First-principles data

[r2SCAN+rVV10] Cu(100) [Fm3̄m] covered by B₁₃C₂(011̄2) [R3̄m], fit 3: work of separation W_sep = 3.40 J/m², minimum atom–atom distance between film and substrate = 1.95 Å, contact potential difference = 0.703 eV
[DFT (r2SCAN)] YRhPd4 (Cmmm): stiffness matrix element C11 = 236 GPa, stiffness matrix element C12 = 128 GPa, stiffness matrix element C13 = 99.3 GPa, stiffness matrix element C22 = 250 GPa, stiffness matrix element C23 = 104 GPa, stiffness matrix element C33 = 290 GPa
[mBEEF] Cu₂GeTe₃ (Imm2, #44): DOS near E_F (about ±0.2 eV) = 0.155 states/eV per atom
[r2SCAN+rVV10] CrVS₄ (P6̄m2, #187), T/K = 600: median v_g of heat-carrying phonons along the direction of lowest κ = 1.8 km/s, median lifetime of phonons carrying heat along the worst-conducting direction = 25 ps
[r2SCAN+rVV10] Ba2SrAs2 (P-3m1): m_e* in the ab plane = 0.39 mₑ, electron effective mass along [001] = 0.49 mₑ
[DFT (r2SCAN)] MgZn13 (Fm-3c): cell volume per atom = 15 Å³/atom
[DFT (r2SCAN)] RuIrNi2Al4 (R-3m): heat of formation = -0.8 eV per atom
[r2SCAN+rVV10] K₂BaHgBi₂ (Pmc2₁, #26): V_zz at the Ba nucleus = 3.96 ×10²¹ V/m², EFG asymmetry parameter η at the Ba site = 0.07, Ba quadrupolar coupling magnitude = 22.6 MHz, frequency of the uppermost Ba NQR line = 11.3 MHz